Calculated properties

InGaTe2S (space group Cm); rVV10; highest zone-centre vibration of the computed cell 289.8 cm⁻¹; energy of mixing from InGaS3 and InGaTe3 in the Cmc21 structure 54.29 meV/atom
LaCrAl4 (space group Pmma); r2SCAN meta-GGA; quadrupole coupling size (Cr) 9.54 MHz; highest NQR line (Cr) 4.79 MHz
KYHgSe3 (space group Cmcm); r2SCAN+rVV10; mean Bader basin volume (K) 21.7 Å³; mean Bader basin volume (Y) 15.2 Å³; mean Bader basin volume (Hg) 24.0 Å³; mean Bader basin volume (Se) 35.7 Å³
HfAu8 (space group I4/mmm); r2SCAN meta-GGA; elastic constant (C11) 167 GPa; elastic constant (C12) 136 GPa; elastic constant (C13) 141 GPa; elastic constant (C33) 176 GPa; elastic constant (C44) 31.3 GPa; elastic constant (C66) 22.4 GPa
AsSe2 (space group C2/m); G0W0 from r2SCAN (with r2SCAN's spin-orbit coupling added); calculated least direct gap by G0W0 with spin-orbit coupling 1.13 eV; calculated excess of the least direct gap over the band gap by G0W0 with spin-orbit coupling 0.07 eV
tetragonal Ruddlesden–Popper La4Ni3O10, (103) face, terminated by NiO over O; r2SCAN meta-GGA; work function 3.69 eV
AcCuIO6 (space group C2); HSE06 hybrid DFT; calculated least direct gap 3.50 eV; calculated band gap with spin-orbit coupling 3.50 eV
CoNi (space group Pbcm); r2SCAN meta-GGA; energy of formation 0.00 eV per atom
Mg8Pt2In (space group C2/m); r2SCAN meta-GGA; width of hyperbolic range 0.00 eV; mean interband ε2 from 800 to 2500 nm 50
C17H18N2OS (space group P-1); r2SCAN+rVV10; electron density of states mass 5.5 m_e; effective density of conduction states at 300 K 3.2e+20 per cm³; distance to the next conduction band 0.04 eV; hole mass 36 m_e; hole density of states mass 12 m_e; effective density of valence states at 300 K 1.1e+21 per cm³
YScAg4 (space group Cmmm), (100) face, 7.6 Å film; HISS; work function 3.79 eV
BaAgSb (space group P6_3/mmc), K-for-Ba substitution, in the growth that favours it most; r2SCAN+rVV10 with HSE06 band edges (remark: Its formation energy is below zero at every Fermi level, so either the crystal takes up this defect in bulk, or a competing phase that would limit it isn't listed); formation energy with Fermi level in mid gap -0.37 eV
RbLiTeO3·2H2O (space group P1); r2SCAN meta-GGA; field gradient Vzz (Rb) 4.92 ×10²¹ V/m²; field gradient's asymmetry (Rb) 0.23; quadrupole coupling size (Rb) 15.9 MHz; highest NQR line (Rb) 8.01 MHz; field gradient Vzz (Li) 0.088 ×10²¹ V/m²; field gradient's asymmetry (Li) 0.47
CsRb3Hg2Pb2 (space group Pm); r2SCAN meta-GGA; field gradient Vzz (Cs) -3.32 ×10²¹ V/m²; field gradient's asymmetry (Cs) 0.15; quadrupole coupling size (Cs) 0.276 MHz; highest NQR line (Cs) 0.059 MHz
BaLaMgRuO6 (space group I-4); r2SCAN meta-GGA; net moment 0.00 μB per atom
Ba6IrSe2Br3 (space group C2/m); HSE06 hybrid DFT; sizes of the largest moments within atomic spheres (Ir) 0.14 μB